We ran DFT (PBEsol) on MgZnO2 (R-3m) (+1.6% uniaxial strain along [1-100]) and found that its G_Hill is 82.10 GPa, its VRH Young's modulus is 211.5 GPa, its E_strained − E_unstrained is 1.551 meV per atom, its uniaxial stress σ (positive in tension) is 3.665 GPa and its Voigt-Reuss-Hill Poisson ratio ν_VRH is 0.288.

We ran PET-OMAD-S (machine-learned potential) on Ni2HfSi2 (Fmmm) and found that its G_Hill is 68.75 GPa, its VRH Young's modulus is 182.4 GPa, its highest Γ-point phonon frequency of the simulation cell is 523.2 1/cm, its Voigt-Reuss-Hill Poisson ratio ν_VRH is 0.327, its aggregate compressional wave velocity VP is 5.504 km/s and its isotropic aggregate VS is 2.792 km/s.

When In7P6As (R3m) is calculated with PET-OMat-S (machine-learned potential), the G_Hill is 29.97 GPa, the VRH Young's modulus is 76.43 GPa, the elastic tensor component C11 is 103.3 GPa, the elastic tensor component C12 is 36.81 GPa, the elastic tensor component C13 is 29.94 GPa and the elastic tensor component C33 is 110.2 GPa.

When layered LiRhO2 (R-3m) (+0.8% uniaxial strain along [11-20]) is calculated with DFT (PBEsol), the G_Hill is 50.83 GPa, the VRH Young's modulus is 134.8 GPa, the E_strained − E_unstrained is 0.329 meV per atom, the uniaxial stress σ (positive in tension) is 1.536 GPa and the Voigt-Reuss-Hill Poisson ratio ν_VRH is 0.326.

We ran DFT (PBEsol) on HfSiC2 (P-4m2) and found that its G_Hill is 38.75 GPa, its VRH Young's modulus is 108.3 GPa, its elastic tensor component C11 is 324.7 GPa, its elastic tensor component C12 is 62.77 GPa, its elastic tensor component C13 is 132.2 GPa and its elastic tensor component C33 is 280.8 GPa.

When beryllium sulphate (I-4) is calculated with PET-OMat-S (machine-learned potential), the G_Hill is 38.30 GPa, the VRH Young's modulus is 83.62 GPa, the elastic tensor component C11 is 86.34 GPa, the elastic tensor component C12 is -21.41 GPa, the elastic tensor component C13 is 25.61 GPa and the elastic tensor component C33 is 95.38 GPa.

We ran PET-OMat-S+D3(BJ) (machine-learned potential) on AlGa2P2N (Cm) and found that its G_Hill is 59.92 GPa, its VRH Young's modulus is 149.8 GPa, its Voigt-Reuss-Hill Poisson ratio ν_VRH is 0.250, its empirically estimated Vickers hardness is 9.048 GPa, its aggregate compressional wave velocity VP is 6.706 km/s and its isotropic aggregate VS is 3.870 km/s.

We ran DFT-LDA on delafossite LaCuO2 (R-3m) and found that its G_Hill is 26.78 GPa, its VRH Young's modulus is 74.75 GPa, its elastic tensor component C11 is 176.7 GPa, its elastic tensor component C12 is 78.87 GPa and its elastic tensor component C13 is 88.08 GPa.